Simulation summary

* DyLuIrAu [F-43m]: DFT (r2SCAN) E_form -0.92 eV atom⁻¹
* ScFe4Ru [F-43m]: DFT (r2SCAN) E_form -0.10 eV atom⁻¹
* Cu2CdGeTeSSe2 [Cm]: DFT (r2SCAN) E_form -0.39 eV atom⁻¹
* V4Ir2CN [P-3m1]: DFT (r2SCAN) E_form -0.78 eV atom⁻¹